DFT results

Bi12TiO20 in I23, Ti vacancy, in the growth that favours it most by r2SCAN with HSE06 band edges (remark: further charges may be stable) → formation energy with Fermi level in mid gap 1.61 eV
Ba2SnO4(001) on top of InP(100) by r2SCAN+rVV10 with HSE06 band edges → valence offset (film less substrate) -1.94 eV, conduction offset (film less substrate) 1.10 eV
NbAsF10 in No. 2 by r2SCAN+rVV10 → electrons per atom (filled shells, F 2p) 5.5, band centre from the valence band top (filled shells, F 2p) -1.77 eV
stannite HgCu2SiTe4, samarium-on-mercury substitution by HSE06 hybrid DFT (remark: 4f levels left out) → transition level above valence band (+1/0) 0.84 eV, transition level below conduction band (+1/0) 0.00 eV
TiSnBa2O6 in No. 225, -4.5% strain along the [110] axis, no transverse cell relaxation by G0W0+BSE → binding energy of the lowest direct exciton 0.725 eV, energy of the lowest bright exciton 4.520 eV, refractive index at 589 nm with excitons 2.272
Rh3Fe4 in No. 139 by r2SCAN meta-GGA → shear modulus 89.5 GPa, Young's modulus 234 GPa, Poisson ratio 0.31, density 9.65 g/cm³, hydrostatic bulk modulus 204 GPa, universal anisotropy index 1.1
W3Nb3Ca2O18 in No. 164 by r2SCAN meta-GGA (remark: the magnetic order is undecided) → largest atomic moment 0.11 μB, magnetisation 0.03 T, size of the spin polarisation at Fermi level 68 %
gray antimony (Sb) by WC → density of states within about 0.2 eV of the Fermi level 0.073 states/eV per atom